DFT results

PdSb3 [Im-3, no. 204] / r2SCAN / computed E_gap: 0.00 eV
Bi4Rh4Se3S [R3, no. 146], uniaxial [11-20] strain of +0.8% / evGW0@PBEsol / computed E_gap: 0.64 eV